Computed values

rev-vdW-DF2 predicts that SnIn2Au2Sb (space group #160) has a conventional cell volume (hexagonal axes, Z = 3) of 453.4 Å³.